Calculated properties

We ran HSE06 on Gd2S3-type Y₂O₃ and found that its volume of the conventional unit cell (20 atoms) is 254.2 Å³.
We ran r²SCAN on A15 Nb₃Sb and found that its unit cell volume (8 atoms) is 147.3 Å³ and its volume per atom is 18.41 Å³.